Calculated properties

With Boltzmann equation in PET-MAD, on a structure that the potential relaxed and DFT didn't, we obtain for zinc-blende ZnS in F-43m, no. 216 (temperature: 300) a proportion of lattice thermal conductivity due to interband phonon tunnelling at room temperature (Boltzmann transport, machine-learned interatomic potential) of 1.16 %, a fraction of the scattering of heat-carrying phonons arising from four-phonon (4ph) processes at room temperature in a Boltzmann transport calculation with a machine learning interatomic potential (MLIP) of 23.0 %, a phonon mean free path at 50% cumulative lattice thermal conductivity at room temperature (BTE, machine-learning potential) of 424.9 nm, a κ_lat (a axis, 300 K, MLIP-BTE) of 44.64 W/(m K), a MLIP-BTE κ_l ∥ b at room temperature of 44.64 W/(m K) and a κ_L along c at room temperature (MLIP-BTE) of 44.64 W/(m K). In experiments on ZnS (F-43m), the thermal conductivity is 0.27 W/(cm K) (cubic, 300 K) and the thermal conductivity is 27 W/(m K) (cubic, single crystal, undoped).
Calculations on cubic ordered In0.25Ga0.75As in P-43m, no. 215 (temperature: 300) with Boltzmann equation in PET-MAD, on a structure that the potential relaxed and DFT didn't yield a proportion of lattice thermal conductivity due to interband phonon tunnelling at room temperature (Boltzmann transport, machine-learned interatomic potential) of 0.99 %, a fraction of the scattering of heat-carrying phonons arising from four-phonon (4ph) processes at room temperature in a Boltzmann transport calculation with a machine learning interatomic potential (MLIP) of 11.7 %, a phonon mean free path at 50% cumulative lattice thermal conductivity at room temperature (BTE, machine-learning potential) of 180.2 nm, a κ_lat (a axis, 300 K, MLIP-BTE) of 21.04 W/(m K), a MLIP-BTE κ_l ∥ b at room temperature of 21.04 W/(m K) and a κ_L along c at room temperature (MLIP-BTE) of 21.04 W/(m K).
With Boltzmann equation in PET-MAD, on a structure that the potential relaxed and DFT didn't, we obtain for tetragonal ScAsO4 (scandium orthoarsenate) in I41/amd, no. 141 (temperature: 300) a proportion of lattice thermal conductivity due to interband phonon tunnelling at room temperature (Boltzmann transport, machine-learned interatomic potential) of 4.74 %, a fraction of the scattering of heat-carrying phonons arising from four-phonon (4ph) processes at room temperature in a Boltzmann transport calculation with a machine learning interatomic potential (MLIP) of 6.9 %, a phonon mean free path at 50% cumulative lattice thermal conductivity at room temperature (BTE, machine-learning potential) of 25.6 nm, a κ_lat (a axis, 300 K, MLIP-BTE) of 9.33 W/(m K), a MLIP-BTE κ_l ∥ b at room temperature of 9.33 W/(m K) and a κ_L along c at room temperature (MLIP-BTE) of 13.28 W/(m K).
Calculations on hexagonal PbLaY3Ge3O13 in P63, no. 173 (temperature: 300) with Boltzmann equation in PET-MAD, on a structure that the potential relaxed and DFT didn't yield a proportion of lattice thermal conductivity due to interband phonon tunnelling at room temperature (Boltzmann transport, machine-learned interatomic potential) of 50.58 %, a fraction of the scattering of heat-carrying phonons arising from four-phonon (4ph) processes at room temperature in a Boltzmann transport calculation with a machine learning interatomic potential (MLIP) of 7.9 %, a phonon mean free path at 50% cumulative lattice thermal conductivity at room temperature (BTE, machine-learning potential) of 3.8 nm, a κ_lat (a axis, 300 K, MLIP-BTE) of 0.87 W/(m K), a MLIP-BTE κ_l ∥ b at room temperature of 0.87 W/(m K) and a κ_L along c at room temperature (MLIP-BTE) of 1.58 W/(m K).
Calculations on monoclinic ordered Ge0.5Si2.5As2 in C2/m, no. 12 (temperature: 300) with Boltzmann equation in PET-MAD, on a structure that the potential relaxed and DFT didn't yield a proportion of lattice thermal conductivity due to interband phonon tunnelling at room temperature (Boltzmann transport, machine-learned interatomic potential) of 0.40 %, a fraction of the scattering of heat-carrying phonons arising from four-phonon (4ph) processes at room temperature in a Boltzmann transport calculation with a machine learning interatomic potential (MLIP) of 7.3 %, a phonon mean free path at 50% cumulative lattice thermal conductivity at room temperature (BTE, machine-learning potential) of 163.2 nm, a κ_lat (a axis, 300 K, MLIP-BTE) of 10.12 W/(m K), a MLIP-BTE κ_l ∥ b at room temperature of 36.48 W/(m K) and a κ_L along c at room temperature (MLIP-BTE) of 14.48 W/(m K).
Calculations on tetragonal VPO5 (oxovanadium(V) phosphate) in P-4, no. 81 (temperature: 300) with Boltzmann equation in PET-MAD, on a structure that the potential relaxed and DFT didn't yield a proportion of lattice thermal conductivity due to interband phonon tunnelling at room temperature (Boltzmann transport, machine-learned interatomic potential) of 17.73 %, a fraction of the scattering of heat-carrying phonons arising from four-phonon (4ph) processes at room temperature in a Boltzmann transport calculation with a machine learning interatomic potential (MLIP) of 13.8 %, a phonon mean free path at 50% cumulative lattice thermal conductivity at room temperature (BTE, machine-learning potential) of 10.4 nm, a κ_lat (a axis, 300 K, MLIP-BTE) of 4.56 W/(m K), a MLIP-BTE κ_l ∥ b at room temperature of 4.56 W/(m K) and a κ_L along c at room temperature (MLIP-BTE) of 2.35 W/(m K).
Calculations on LiTaSe2 in P63/mmc (temperature: 300) with Boltzmann equation in PET-MAD, on a structure that the potential relaxed and DFT didn't yield a proportion of lattice thermal conductivity due to interband phonon tunnelling at room temperature (Boltzmann transport, machine-learned interatomic potential) of 5.14 %, a fraction of the scattering of heat-carrying phonons arising from four-phonon (4ph) processes at room temperature in a Boltzmann transport calculation with a machine learning interatomic potential (MLIP) of 12.7 %, a phonon mean free path at 50% cumulative lattice thermal conductivity at room temperature (BTE, machine-learning potential) of 15.7 nm, a κ_lat (a axis, 300 K, MLIP-BTE) of 4.67 W/(m K), a MLIP-BTE κ_l ∥ b at room temperature of 4.67 W/(m K) and a κ_L along c at room temperature (MLIP-BTE) of 1.36 W/(m K).